{"formula": "LiZnSBr", "sg": "No. 156", "xc": "DFT-LDA", "mean atomic volume [Å^3/atom]": 20.8}
{"formula": "BaYAgSe2S", "sg": "No. 63", "xc": "r2SCAN+rVV10", "avg. on-site spring constant k of Ag [N/m]": 70, "avg. on-site spring constant k of Ba [N/m]": 62, "avg. on-site spring constant k of Y [N/m]": 107, "avg. on-site spring constant k of Se [N/m]": 90, "avg. on-site spring constant k of S [N/m]": 108}